Computed values

Crystal  Symmetry  Functional  Result
cubic Mo1 Ti3  Fm-3m, cubic  r²SCAN  cell volume V (16 atoms) 264.5 Å³; volume per atom 16.53 Å³
orthorhombic ordered Zr0.5Hf0.5GeS4  Immm, orthorhombic  GGA-PBE  conventional cell volume 518.1 Å³; number of atoms in the cell 24
rhombohedral B2 H6 Ra1  R3m, rhombohedral  r²SCAN+SOC  unit cell volume (hexagonal axes, Z = 3) 322.5 Å³
Cu2ZnSiS4  Pc  r²SCAN  unit cell volume (Z = 2) 287.0 Å³
monoclinic Ag1 B2 Ba1 S6 Sr1  Cm, monoclinic  PET-OMAD-S (machine-learned potential)  unit cell volume (22 atoms) 472.4 Å³
monoclinic As8 Si5 Sn1  Pm, monoclinic  GGA-PBEsol  volume of the unit cell 326.4 Å³; number of formula units Z 1
orthorhombic Cs1 Li1 S3 Zr1  Cmcm, orthorhombic  HSEsol  cell volume V 567.6 Å³; number of formula units Z 4; volume per atom 23.65 Å³
tetragonal C1 Si6 Sn1  P-42m, tetragonal  MACE-MPA-0 (machine-learned potential)  unit cell volume 150.1 Å³; number of atoms in the cell 8
Cs2MgSnTe4  I-42m  PET-OMat-S (machine-learned potential)  unit-cell volume 663.8 Å³; number of formula units Z 2
orthorhombic Ca2 Hf1 O1 S3  Immm, orthorhombic  r²SCAN  volume of the conventional unit cell 293.8 Å³; number of atoms in the cell 14
trigonal hafnium(IV) telluride  P-3m1, trigonal  PBE+D3(BJ)  cell volume (Z = 1) 85.72 Å³
Ti2CS2  I4/mmm  DFT-LDA  unit cell volume (Z = 2) 165.0 Å³; volume per atom 16.50 Å³
orthorhombic Al2 Lu1 Ni1  Cmcm, orthorhombic  r²SCAN+rVV10  unit cell volume (16 atoms) 265.5 Å³
hexagonal Ag1 Li1 P2 Sr2  P-6m2, hexagonal  GGA-PBEsol  cell volume V (Z = 1) 132.9 Å³
tetragonal N4 Y1 Zr4  I4/m, tetragonal  r²SCAN  unit cell volume 252.2 Å³; number of atoms in the cell 18; volume per atom 14.01 Å³
Li2ZnSiGeO6  P2  rigid-ion Morse (force field)  unit cell volume (11 atoms) 150.7 Å³
hexagonal carborundum  P63/mmc, hexagonal  GGA-PBE  unit cell volume (Z = 2) 33.92 Å³
trigonal B1 Cd4 H4 I7  P3m1, trigonal  r²SCAN+rVV10  conventional cell volume (16 atoms) 426.4 Å³; volume per atom 26.65 Å³
trigonal barium cadmium tantalate  P-3m1, trigonal  r²SCAN  conventional cell volume (15 atoms) 218.1 Å³; volume per atom 14.54 Å³
orthorhombic Ca2 In2 O5  Ima2, orthorhombic  PBEsol+D3(BJ)  unit cell volume (36 atoms) 500.9 Å³
Cu  Fm-3m  GGA-PBEsol  cell volume V (4 atoms) 45.41 Å³
monoclinic Mo1 Nb4 Ta2 W5  Cm, monoclinic  HSEsol  volume of the conventional unit cell (Z = 2) 391.5 Å³
monoclinic Mo1 Zr5  C2/m, monoclinic  r²SCAN+D3(BJ)-ATM  cell volume 258.6 Å³; number of formula units Z 2; volume per atom 21.55 Å³
orthorhombic Al1 Ga3 Zr4  Pmm2, orthorhombic  r²SCAN  unit cell volume 155.6 Å³; number of formula units Z 1